According to r2SCAN, Pb2BaF6 in I4/mmm has an εs of 30.4. According to PBEsol, GaAcO3 in Cm has an εs of 15.0. According to PBEsol, wurtzite GaN in P63mc (+1% biaxial strain in the (0001) plane, other dimensions held) has an εs of 10.8. Measurements on unstrained GaN (2H, P63mc) find a static permittivity of 8.9. At the PBEsol level, ordered Sc0.5In0.5N in R-3m shows an εs of 42.9. According to PBE, strontium cerium oxide in P3m1 (-3% biaxial strain in the (0001) plane, other dimensions held) has an εs of 20.9. According to PBEsol, CdBa3F8 in Pm-3m has an εs of 9.7. According to LDA, tetragonal zirconium oxide sulfide (+2% biaxial strain in the (001) plane) (remark: doubtful) has an εs of 22.2. At the r2SCAN level, CsPbF3 in R3c shows an εs of 13.5.